Simulation summary

formula; symmetry; case; method; result
Al5Ru; P-62m; -; r²SCAN; resistivity × MFP, worst axis 18.2 ×10⁻¹⁶ Ω m²
H2Na2S; I4/mmm; -; r²SCAN; "energy above the convex hull 39 meV atom⁻¹; cohesive energy 2.68 eV per atom; mass density 1.82 g/cm³"
SiWZr; Pnma; (100) face, 10.4 Å thick; r²SCAN; electronic density of states near the Fermi level (within about 0.2 eV) 0.610 states/eV per atom
CsS2Sb; P2_1/c; (100) face, Cs termination above S; r2SCAN+rVV10; out-of-plane displacement of outer cesium atoms (positive away from the slab centre) -0.12 Å
double perovskite O6RuSr2Tb; -; -; r²SCAN; bulk elastic modulus 150 GPa
O12Po3Rb2Ta; R-3m; -; r²SCAN; calculated E_gap with SO coupling 0.00 eV
Al2Ce3I2; C2/m; (20-1) face, I termination above Ce; r2SCAN+rVV10; WF 2.6 eV
C26H10F4S4; P2_1/c; -; RS-DDH; calculated energy gap 3.4 eV
S6Ta3Te2W; Imm2; -; r2SCAN+rVV10; density of states at the Fermi energy 0.52 per eV per atom
MnO4Sn; I-4m2; -; r2SCAN+U; "n(Mn 3d) per atom summed over filled states 4.8; DOS-weighted average of E − EF over occupied Mn 3d states -3.98 eV; n(Sn 5s) per atom summed over filled states 0.6; DOS-weighted average of E − EF over occupied Sn 5s states -6.69 eV; n(Sn 5p) per atom summed over filled states 0.8; DOS-weighted average of E − EF over occupied Sn 5p states -4.31 eV"
C20H22F4O6S2; C2; -; r2SCAN+rVV10; enthalpy of formation -0.4 eV per atom
C2H5ClN4; P2_1/c; -; r2SCAN+rVV10; "energy above the convex hull 291 meV atom⁻¹; cohesive energy 4.08 eV per atom; mass density 1.57 g/cm³"
Ni6WZn; P4/mmm; -; r²SCAN; "L* 84; redness (a*) 2; CIELAB yellow-blue coordinate b* 0.00; C* 2"
C4Ta2Ti3; C2/m; -; r²SCAN; "RMS atomic displacement (Ti, a axis, 298 K) 0.051 Å; b-axis RMS displacement of Ti at 298 K 0.052 Å; u_rms,∥c(Ti, 298 K) 0.051 Å; RMS atomic displacement (Ta, a axis, 298 K) 0.050 Å; b-axis RMS displacement of Ta at 298 K 0.048 Å; u_rms,∥c(Ta, 298 K) 0.049 Å"
Cu3O5Ra2; Cmmm; -; Boltzmann equation in the hybrid HSE06; "proportion of lattice thermal conductivity due to interband phonon tunnelling at 300 K (Boltzmann transport, HSE06) 8.99 %; HSE06 mean relative line width of the phonon modes at 300 K from the Peierls-Boltzmann equation 3.38 %"
F6GdIn; Fm-3m; -; r²SCAN; local magnetic moment on Gd 6.84 Bohr magnetons